Computed values

PET-OMat-S (machine-learned potential) run on disilver telluride in P63/mmc finished: frequency of the lowest Γ-point optical mode (negative values denote imaginary frequencies) = 26.74 cm-1
DFT-r2SCAN run on Au4Al in I4/m finished: calculated density = 16.03 g/cm³, energy relative to competing phases = 47 meV per atom, cohesion energy = 3.62 eV per atom, DOS at the Fermi level = 0.27 per eV per atom [observed: Au4Al (cubic, P4132): density = 16.2 g/cm³]
DFT-HSE06 run on Ni4AgPdSn8 in C2/m finished: electronic density of states near the Fermi level (within about 0.4 eV) = 0.277 states/eV per atom
DFT-HSE06 run on hexagonal cadmium(II) sulfide, point defect V_S (remark: further charges may be stable) finished: (+2/0) charge transition level above the VBM = 1.29 eV, (+2/0) charge transition level below the CBM = 0.94 eV